r²SCAN gives Bi1 Pt5 Zn1 (P4/mmm, No. 123) a mean Bader charge on platinum atoms of -0.33 e, a mean Bader charge on zinc atoms of 0.83 e and a mean Bader charge on bismuth atoms of 0.79 e.
r²SCAN gives Ti4CN3 (P2/c) a mean Bader charge on titanium atoms of 1.84 e, a mean Bader charge on carbon atoms of -1.96 e and a mean Bader charge on nitrogen atoms of -1.79 e.
r²SCAN predicts that KLYF (P2_1/c, No. 14) has a mean Bader charge on potassium atoms of 0.90 e, a mean Bader charge on lithium atoms of 0.91 e, a mean Bader charge on yttrium atoms of 2.40 e and a mean Bader charge on fluorine atoms of -0.84 e.
r²SCAN predicts that Al1 Ge1 (Cm, No. 8) has a mean Bader charge on aluminum atoms of 1.68 e and a mean Bader charge on germanium atoms of -1.68 e.
r2SCAN+rVV10 gives Ag2 Ba1 Te2 (Pnma, No. 62) a mean Bader charge on silver atoms of 0.08 e, a mean Bader charge on barium atoms of 1.41 e and a mean Bader charge on tellurium atoms of -0.78 e.
r²SCAN predicts that O6 Ra2 Ta1 Yb1 (Fm-3m, No. 225) has a mean Bader charge on radium atoms of 1.61 e, a mean Bader charge on ytterbium atoms of 2.14 e, a mean Bader charge on tantalum atoms of 2.98 e and a mean Bader charge on oxygen atoms of -1.39 e.
r2SCAN+U predicts that Ca5 Co1 O6 (C2/m, No. 12) has a mean Bader charge on calcium atoms of 1.52 e, a mean Bader charge on cobalt atoms of 1.30 e and a mean Bader charge on oxygen atoms of -1.48 e.
r2SCAN+rVV10 predicts that C11H19NO4 (P1, No. 1) has a mean Bader charge on carbon atoms of 0.45 e, a mean Bader charge on hydrogen atoms of 0.06 e, a mean Bader charge on oxygen atoms of -1.23 e and a mean Bader charge on nitrogen atoms of -1.24 e.
r²SCAN predicts that Ga3 Li3 Pd2 (R3m, No. 160) has a mean Bader charge on lithium atoms of 0.85 e, a mean Bader charge on palladium atoms of -1.21 e and a mean Bader charge on gallium atoms of -0.04 e.
r²SCAN predicts that Bi1 Co6 Y12 (Im-3, No. 204) has a mean Bader charge on yttrium atoms of 1.24 e, a mean Bader charge on cobalt atoms of -1.90 e and a mean Bader charge on bismuth atoms of -2.04 e.
r2SCAN+rVV10 gives RbLi2SbI6 (R-3) a mean Bader charge on rubidium atoms of 0.84 e, a mean Bader charge on lithium atoms of 0.91 e, a mean Bader charge on antimony atoms of 1.09 e and a mean Bader charge on iodine atoms of -0.62 e.
r2SCAN+rVV10 gives Cl6 Ga1 Rb3 (Cmc2_1, No. 36) a mean Bader charge on rubidium atoms of 0.87 e, a mean Bader charge on gallium atoms of 1.64 e and a mean Bader charge on chlorine atoms of -0.71 e.